| compound | symmetry | theory | result |
|---|---|---|---|
| monoclinic CaSnGeO$_5$ | C2/c | r²SCAN shifted to the HSE06 gap | zero-frequency electronic refractive index 1.80; electronic contribution to the dielectric constant 3.25; refractive index at a wavelength of 589 nm 1.83; long-wavelength Δn 0.040; Δn at 589 nm 0.041; Abbe's number 45 |
| CuMnO3 | P-1 | r²SCAN+U shifted to the HSE06 gap | zero-frequency electronic refractive index 2.60; electronic contribution to the dielectric constant 6.76; refractive index at a wavelength of 589 nm 2.85; long-wavelength Δn 0.169; Δn at 589 nm 0.298; threshold energy for direct absorption of 1 per micrometer 2.47 eV |
| triclinic LiMnO(AsO$_4$) | P-1 | r²SCAN+U shifted to the HSE06 gap | zero-frequency electronic refractive index 2.17; electronic contribution to the dielectric constant 4.69; refractive index at a wavelength of 589 nm 2.29; long-wavelength Δn 0.243; Δn at 589 nm 0.293; Abbe's number 11 |
| trigonal K$_3$Ca$_2$VF$_9$ | P-3m1 | r²SCAN+U shifted to the HSE06 gap | zero-frequency electronic refractive index 1.44; electronic contribution to the dielectric constant 2.08; refractive index at a wavelength of 589 nm 1.45; long-wavelength Δn 0.001; Δn at 589 nm 0.001; Abbe's number 80 |
| cubic BiRhTe | P2$_1$3 | r²SCAN shifted to the HSE06 gap+SOC | zero-frequency electronic refractive index 5.65; electronic contribution to the dielectric constant 31.9; refractive index at a wavelength of 589 nm 4.23; threshold energy for direct absorption of 1 per micrometer 0.55 eV; theoretical blueshift of the absorption onset from the bandgap 0.26 eV; threshold energy for direct absorption of 10 per micrometer 0.87 eV |
| monoclinic C$_6$H$_{18}$Cl$_2$O$_6$P$_2$Pd | Cc | r²SCAN+rVV10 shifted to the HSE06 gap | zero-frequency electronic refractive index 1.68; electronic contribution to the dielectric constant 2.84; refractive index at a wavelength of 589 nm 1.72; long-wavelength Δn 0.098; Δn at 589 nm 0.117; Abbe's number 30 |
| trigonal PbMgNpO$_6$ | P-31c | r²SCAN shifted to the HSE06 gap | zero-frequency electronic refractive index 2.21; electronic contribution to the dielectric constant 4.87; refractive index at a wavelength of 589 nm 2.29; long-wavelength Δn 0.085; Δn at 589 nm 0.091; Abbe's number 19 |
| monoclinic Ba$_2$SrPuO$_6$ | P2$_1$/c | r²SCAN shifted to the HSE06 gap | zero-frequency electronic refractive index 1.98; electronic contribution to the dielectric constant 3.92; refractive index at a wavelength of 589 nm 2.03; long-wavelength Δn 0.024; Δn at 589 nm 0.030; Abbe's number 27 |
| CsRbIn2I8 | R-3 | r²SCAN shifted to the HSE06 gap+SOC | zero-frequency electronic refractive index 1.93; electronic contribution to the dielectric constant 3.74; refractive index at a wavelength of 589 nm 2.02; long-wavelength Δn 0.028; Δn at 589 nm 0.041; Abbe's number 13 |
| (N2H5)(H2PO4) | P212121 | r²SCAN+rVV10 shifted to the HSE06 gap | zero-frequency electronic refractive index 1.55; electronic contribution to the dielectric constant 2.41; refractive index at a wavelength of 589 nm 1.56; long-wavelength Δn 0.010; Δn at 589 nm 0.010; Abbe's number 86 |
| triclinic KTiI$_3$ | P1 | r²SCAN+U+rVV10 shifted to the HSE06 gap | zero-frequency electronic refractive index 1.96; electronic contribution to the dielectric constant 3.86; refractive index at a wavelength of 589 nm 2.04; long-wavelength Δn 0.058; Δn at 589 nm 0.089; threshold energy for direct absorption of 1 per micrometer 2.70 eV |
| triclinic C$_{15}$H$_{11}$Cl$_2$NO$_4$ | P-1 | r²SCAN+rVV10 shifted to the HSE06 gap | zero-frequency electronic refractive index 1.78; electronic contribution to the dielectric constant 3.18; refractive index at a wavelength of 589 nm 1.84; long-wavelength Δn 0.259; Δn at 589 nm 0.299; Abbe's number 19 |
| orthorhombic K$_2$Am$_2$Ti$_3$O$_{10}$ | Fmm2 | r²SCAN shifted to the HSE06 gap | zero-frequency electronic refractive index 2.13; electronic contribution to the dielectric constant 4.53; refractive index at a wavelength of 589 nm 2.24; long-wavelength Δn 0.091; Δn at 589 nm 0.110; Abbe's number 7.8 |
| monoclinic PbBi$_4$S$_7$ | Cm | r²SCAN+rVV10 shifted to the HSE06 gap | zero-frequency electronic refractive index 3.51; electronic contribution to the dielectric constant 12.3; refractive index at a wavelength of 589 nm 4.49; long-wavelength Δn 0.390; Δn at 589 nm 0.942; threshold energy for direct absorption of 1 per micrometer 1.84 eV |
| rhombohedral Ba$_2$HgO$_3$ | R-3m | r²SCAN shifted to the HSE06 gap | zero-frequency electronic refractive index 1.92; electronic contribution to the dielectric constant 3.70; refractive index at a wavelength of 589 nm 1.98; long-wavelength Δn 0.204; Δn at 589 nm 0.235; Abbe's number 20 |
| orthorhombic ScCmO$_3$ | Pnma | r²SCAN shifted to the HSE06 gap | zero-frequency electronic refractive index 2.07; electronic contribution to the dielectric constant 4.30; refractive index at a wavelength of 589 nm 2.11; long-wavelength Δn 0.042; Δn at 589 nm 0.045; Abbe's number 44 |